Compound	Symmetry	Case	Method	Remark	Result	expt.
Y2O2Se	P-3m1	-2% uniaxial strain along [11-20]	r2SCAN meta-GGA	without LO-TO splitting	ω_max(Γ) 466 cm⁻¹	-
La2IrZn16	R3m	-	r2SCAN meta-GGA	-	density of states at the Fermi level with spin-orbit coupling 0.41 per eV per atom; SOC-corrected cohesive energy 2.30 eV/atom	-
Pt6Ge2Si	P-62m, hexagonal	-	r2SCAN meta-GGA	-	ε″ (interband, 0.5 eV) 23; ε″ (interband, 0.75 eV) 8.5; ε″ (interband, 1 eV) 16; ε″ (interband, 1.25 eV) 23; ε″ (interband, 1.5 eV) 26; ε″ (interband, 2 eV) 31	-
Ni14CuAs	Amm2	-	r2SCAN meta-GGA	-	plasma frequency 3.82 eV; RMS Fermi velocity 2.33 ×10⁵ m/s; product of electrical resistivity ρ and carrier mean free path λ 10.2 ×10⁻¹⁶ Ω m²; lowest free-carrier plasma energy 3.70 eV; Drude plasma energy (maximum over directions) 3.98 eV; ρλ along the most favorable axis 8.17 ×10⁻¹⁶ Ω m²	-
C13H8BrNOS	P21, monoclinic	-	r2SCAN+rVV10 shifted to the HSE06 gap	-	absorption threshold for vertical transitions at α = 1 μm⁻¹ 3.38 eV; theoretical absorption onset relative to the band gap 0.01 eV; absorption threshold for vertical transitions at α = 10 μm⁻¹ 3.38 eV; direct absorption coefficient at 589 nm 0.00 per μm; ideal solar cell efficiency η (thickness L = 0.5 μm, direct absorption) 1.6 %	-
CaMgO2	P4/mmm	-	r2SCAN meta-GGA	-	mass density 3.24 g/cm3; energy above the lowest-energy combination of other phases 370 meV/atom; E_coh 5.09 eV/atom	-
AgGaS2	Cc	on the lattice of AuGaS2	TPSSh	-	theoretical energy band gap 1.97 eV	unstrained AgGaS2 (phase not stated): band gap = 2.7 eV (direct)
SrCu2TiS4(0 0 1)	P2221, orthorhombic	-	r2SCAN+rVV10	-	surface ionisation energy I at the semilocal level 3.07 eV; surface semi-local DFT electron affinity (EA) 1.58 eV	-
Zr2Sn3S6Se4	P3m1, trigonal	-	PET-OMat-S+D3(BJ) (machine-learned potential)	-	formation energy per atom -0.89 eV/atom	-
aphthitalite (K1.5Na0.5SO4)	-	mobile holes (h⁺)	r2SCAN + SOC	The holes are so heavy that they may hop rather than move in bands, which the calculation assumes	thermopower at room temperature for a doping level of 1e+18 cm⁻³ 815 uV/K; thermopower at room temperature for a doping level of 1e+19 cm⁻³ 617 uV/K; thermopower at room temperature for a doping level of 1e+20 cm⁻³ 418 uV/K; thermopower at room temperature for a doping level of 1e+21 cm⁻³ 218 uV/K	-
BaPt2Sb2	C2/m, monoclinic	-	r2SCAN meta-GGA	-	⟨V_Bader⟩(Ba) 25.2 Å3; ⟨V_Bader⟩(Pt) 25.1 Å3; ⟨V_Bader⟩(Sb) 23.2 Å3	-
orthorhombic La4Ni3O10(0 1 0)	Cmce, orthorhombic	O-terminated, with La beneath	r2SCAN meta-GGA	-	isotropic part of the surface stress tensor (positive for tension) 2.4 N/m	-
Fe4Ga(1 2 1)	I4/m, tetragonal	Fe4Ga-terminated, with Fe4Ga beneath	r2SCAN meta-GGA	-	outward shift δz of outer Ga atoms with respect to mid-slab 0.19 Å	-
HfZr2Se4	C2/m, monoclinic	-	r2SCAN meta-GGA	-	main component Vzz of the EFG tensor at Hf -19.8 ×10²¹ V/m²; electric field gradient asymmetry η at the hafnium nucleus 0.71; Hf NQCC (absolute value) 1614 MHz; maximum hafnium nuclear quadrupole resonance (NQR) frequency 327 MHz; main component Vzz of the EFG tensor at Zr -4.02 ×10²¹ V/m²; electric field gradient asymmetry η at the zirconium nucleus 0.02	-
RbSbF6	R-3, rhombohedral	-	r2SCAN meta-GGA	-	high-frequency dielectric constant 2.01; ε_ion 2.85; refraction index 1.42; optical anisotropy Δn 0.012; normal-incidence reflectivity from ε∞ 0.030; electronic polarisability 7.76 Å³ per formula unit	-
Mg2ScCu	P4mm, tetragonal	-	r2SCAN meta-GGA	-	density of states within about 0.4 eV of the Fermi energy 0.541 states/eV per atom	-
Y6AsBi3Sb2	C2, monoclinic	-	DFT-LDA	-	density of states within about 0.4 eV of the Fermi energy 0.180 states/eV per atom	-
K2YUS4	P2/m, monoclinic	-	r2SCAN+rVV10	-	shortest Y–S distance 2.77 Å; shortest U–S distance 2.81 Å; shortest K–S distance 3.15 Å	-
Rb3NaV2Br9	C2/m, monoclinic	-	r2SCAN+U+rVV10	-	total magnetic moment per atom 0.00 μ_B/atom	-
SrAg2Au10	Fmmm, orthorhombic	-	r2SCAN meta-GGA	-	L* 85; redness (a*) 2; b* value 17; CIE 1976 a,b chroma 17	-
PuOsGeH2	Cmcm, orthorhombic	-	r2SCAN meta-GGA	-	shortest Os–H distance 1.73 Å; shortest Pu–H distance 2.32 Å; shortest Os–Ge distance 2.61 Å	-
MgMn5P3	Cmcm, orthorhombic	-	r2SCAN meta-GGA	-	theoretical energy band gap 0.00 eV	-
Mn2As	P4/nmm, tetragonal	+1% uniaxial deformation along [100]	PET-OMat-S (machine-learned potential)	-	minimum optical phonon frequency ω_min at the Γ point (imaginary modes negative) 62.98 cm⁻¹	-
amorphous TiO2	-	C on O's site, mean over sites	HSE06 hybrid DFT	this method failed its lab check; a learned potential made the glass; the carrier often lies away from the defect	acceptor ionization energy (0/-1) 3.74 eV; transition level ε(0/-1) measured down from the CBM 0.50 eV; transition level ε(-1/-2) measured from the VBM 3.24 eV; transition level ε(-1/-2) measured down from the CBM 1.00 eV	-
PdCuPSeS	Cmc21, orthorhombic	-	DFT (PBEsol)	-	theoretical energy band gap 0.00 eV	-
TaPt9Zn2	P4/mmm, tetragonal	-	r2SCAN meta-GGA	-	resistivity × MFP, worst axis 17.9 ×10⁻¹⁶ Ω m²	-
ZnCN2	I-42d, tetragonal	-	DD-RSH-CAM	-	theoretical lowest direct band-gap energy E_dir 6.686 eV	-
ordered CaZr0.5Ti0.5O3	P4/mmm, tetragonal	-	HSE06 hybrid DFT	-	theoretical lowest direct band-gap energy E_dir 3.608 eV; median optical transition energy 8.579 eV	-
CaLaMg4	Immm	-	DFT (PBEsol)	-	density of states within about 0.2 eV of the Fermi energy 0.944 states/eV per atom; polycrystalline shear modulus in the Voigt-Reuss-Hill approximation 15.70 GPa; VRH Young's modulus 40.14 GPa; Poisson's ratio (Voigt–Reuss–Hill average) 0.279; polycrystalline P-wave velocity 4.330 km s⁻¹; vt (polycrystal) 2.398 km s⁻¹	-
MnTi3Se6	R-3, rhombohedral	-	r2SCAN meta-GGA	-	mean Bader effective charge QB of Mn 1.15 e; mean Bader effective charge QB of Ti 1.65 e; mean Bader effective charge QB of Se -1.02 e	-
KLi2LaCl6	R3, rhombohedral	-	HSE06 hybrid DFT	-	theoretical Eg^dir 6.36 eV; theoretical band gap including spin-orbit coupling 6.30 eV; theoretical spin-orbit-corrected direct band-gap energy 6.31 eV	-
HfRhPt6	P4/mmm, tetragonal	-	r2SCAN meta-GGA	-	partial DOS of Hf 5d states at EF per eV and Hf atom 0.16; partial DOS of Rh 4d states at EF per eV and Rh atom 1.70; partial DOS of Pt 5d states at EF per eV and Pt atom 0.77	-